| formula | space group | system | method | remark | result |
|---|---|---|---|---|---|
| SiClF₃ | Cmc2₁, orthorhombic | (010) face, differently terminated | r2SCAN+rVV10 | - | surface energy γ 0.19 J m⁻² |
| Ba7Al4Bi9 | Pmmn | - | r2SCAN+rVV10 | - | avg. Bader vol. (Ba) 31.2 Å^3; avg. Bader vol. (Al) 13.9 Å^3; avg. Bader vol. (Bi) 52.2 Å^3 |
| C₂H₁₂F₆N₂Si | Pnnm, orthorhombic | - | r2SCAN+rVV10 | - | maximum phonon frequency 3371 cm^-1; mean vibrational frequency 1144 cm^-1; Debye temp. (from avg. phonon frequency) 2194 K; max. phononic bandgap width 1404 cm^-1; zero-point vibrational energy 212.7 meV atom⁻¹; specific heat at constant volume at 298 K 1.23 kJ/(kg K) |
| Ga₂SiO₄F₂ | Pnma, orthorhombic | - | DFT (r2SCAN) | - | elastic stiffness constant C44 107 GPa; elastic stiffness constant C55 107 GPa; elastic stiffness constant C66 79.5 GPa |
| AuGeSe₃ | C2/m, monoclinic | - | r2SCAN+rVV10 | - | modulus of rigidity 11.3 GPa; elastic modulus (E) 30.0 GPa; Poisson's ratio 0.33; mass density 6.66 g cm⁻³; modulus of hydrostatic compression 24.7 GPa; universal anisotropy factor AU 3.9 |
| Al₃N₂As | I-4m2, tetragonal | +1.5% equibiaxial strain in (001), other strain components zero | TM | - | density of states within about 0.2 eV of the Fermi energy 0.066 states/eV per atom; strain energy 5.738 meV atom⁻¹; direction-averaged in-plane stress σip (positive for tension) 4.563 GPa |
| KNa₂PO₄ | I-42m, tetragonal | - | DFT (PBEsol) | - | conduction-band effective mass 0.48 m0 |
| GaN₄ | C2/m, monoclinic | - | DFT (PBEsol) | - | atomic volume 9.4 Å^3/atom |
| RbSrNpCl₆ | P-31c, trigonal | - | r2SCAN+U | - | barycentre of the filled part of the Cl 3p band referenced to the valence band edge Ev -2.99 eV |
| BaPt4B | P6/mmm | - | DFT (r2SCAN) | - | shortest Pt–B bond length 2.21 Å; smallest platinum–platinum separation d_min 2.79 Å; shortest Ba–Pt bond length 3.20 Å |
| PtSe | P4₂/mmc, tetragonal | - | DFT (PBEsol) | - | B0 120 GPa |
| C₃H₅AgOS₂ | P2₁/c, monoclinic | - | r2SCAN+rVV10 | - | ∂Eg/∂p -67.4 meV/GPa; calculated band-gap deformation potential dE_g/d ln V 0.96 eV; calculated change in the smallest direct energy gap per unit volumetric strain 1.00 eV; modulus of hydrostatic compression 14.3 GPa |
| Rb₂Pa₂UTe₆ | C2/m, monoclinic | - | r2SCAN+rVV10 | - | μ_Pa 1.28 μB; μ_U 2.70 μB |
| ZnAsP | I2₁2₁2₁, orthorhombic | - | DD-PBE0 | - | calculated bandgap 0.88 eV |
| orthorhombic ZnSiN₂ | - | Si-site Al | hybrid DFT (HSE06) | further charges may be stable | (0/−1) charge transition level above the VBM 0.47 eV; (0/−1) charge transition level below the CBM 4.36 eV |
| SmCo₂In | Pmma, orthorhombic | (001) face, terminated by In over Sm | DFT (r2SCAN) | 4f moments left out | magnetic moment within the atomic spheres of the uppermost Co atoms 1.79 μB |